First-principles data

At the GGA-PBEsol level, trigonal In5Ga2ScN8 [P3m1, trigonal] shows a unit cell volume of 228.9 Å³ and a number of formula units Z of 1.
At the GGA-PBEsol level, triclinic MgCd2Te2Se [P1, triclinic] shows a cell volume (Z = 2) of 380.2 Å³.
According to HSE, orthorhombic PbSn2Te3 [Immm, orthorhombic] has a unit cell volume (Z = 2) of 395.6 Å³.
At the r²SCAN level, C54 titanium digermanide [Fddd, orthorhombic] shows a unit-cell volume (24 atoms) of 379.8 Å³.